Simulation summary

Formula; Space group; Functional; Result
CsTlTiBr₆; P312; r2SCAN+rVV10; "unit cell volume 355.9 Å³; number of atoms in the cell 9; volume per atom 39.54 Å³"
Na₂ZnTaO₄; P-6m2; PW91; "cell volume V 114.9 Å³; number of formula units Z 1; volume per atom 14.36 Å³"